Crystal	Symmetry	Case	Functional	Remark	Result
Y6P3Te2S	C2/m	-	r2SCAN	-	density 5.111 g/cm^3; average nearest-neighbour interatomic distance 2.834 angstrom; lattice parameter a 7.083 angstrom; lattice constant b 12.25 angstrom; c-axis length 7.238 angstrom; β angle of the conventional unit cell 109.0 degrees
LaPdPtSb2	P4/nmm	-	r2SCAN	-	density 9.87 g/cm^3
TlNi2Pr2	Cmmm	-	r2SCAN	-	density 8.83 g/cm^3; formation energy with respect to competing phases -22 meV atom⁻¹; density of states at the Fermi level 0.62 per eV per atom
Heusler AlNbNi2	-	-	r2SCAN	-	density 7.50 g/cm^3; formation energy with respect to competing phases 23 meV atom⁻¹; cohesive energy per atom 5.27 eV atom⁻¹; density of states at the Fermi level 0.55 per eV per atom
Zn8TaZr3	R3m	-	r2SCAN	-	density 8.44 g/cm^3; formation energy with respect to competing phases 27 meV atom⁻¹; cohesive energy per atom 3.36 eV atom⁻¹; density of states at the Fermi level 0.39 per eV per atom
WAl2O6	P-31m	-	r2SCAN	-	density 6.62 g/cm^3; formation energy with respect to competing phases 35 meV atom⁻¹; cohesive energy per atom 6.41 eV atom⁻¹
SnAgSc2	Fm-3m	-	r2SCAN	-	density 6.21 g/cm^3
Bi8Rh7Zr8	P-42m	-	r2SCAN	-	density 10.02 g/cm^3; cohesive energy per atom 5.19 eV atom⁻¹; density of states at the Fermi level 0.151 per eV per atom
BiYTl2S4	Imma	-	PBEsol	-	density 6.958 g/cm^3; average nearest-neighbour interatomic distance 2.823 angstrom; lattice parameter a 8.021 angstrom; lattice constant b 11.78 angstrom; c-axis length 8.435 angstrom
Ta3Co2OsN	Fd-3m	-	r2SCAN	-	density 15.67 g/cm^3; formation energy with respect to competing phases 18 meV atom⁻¹; cohesive energy per atom 7.15 eV atom⁻¹; density of states at the Fermi level 0.52 per eV per atom
a-La2O3–TiO2–HfO2 (25.8 mol% La2O3, 40.3 mol% TiO2, 34 mol% HfO2)	-	-	r2SCAN+rVV10	a learned potential made the glass	density 6.38 g/cm^3
Pt2Rb2Ge	Cccm	no spin	optB86b-vdW	-	density 8.26 g/cm^3; density of states at the Fermi level 0.406 per eV per atom